Calculations on Na4Br3F in No. 221 with PET-OMAD-S (machine-learned potential) (remark: doubtful: the cell and its end members may not have kept one structure) yield an energy relative to the composition-weighted average of NaF and NaBr in their Fm-3m forms of 120.0 meV/atom.